formula, theory, remark, static permittivity of the film's bulk crystal along the normal, electronic permittivity of the film's bulk crystal along the normal
YOF(0001) (R-3m)/graphene junction, r2SCAN+rVV10, this method missed its lab check, 11.3, 3.11
La2O3(0001) (P-3m1)/Pd(100) (Fm-3m) junction, r2SCAN+rVV10, this method missed its lab check, 24.9, 4.42